DFT results

Sb-121 Mossbauer data on KPdSb$_{2}$ [R3m, #160] was studied in r2SCAN+rVV10, where its ⟨δ⟩ relative to InSb equals -0.55 mm/s.
The 121Sb Mössbauer spectrum of CrPd15Sb4 [P4/mmm] was studied in r2SCAN, where its ⟨δ⟩ relative to InSb equals 0.58 mm/s.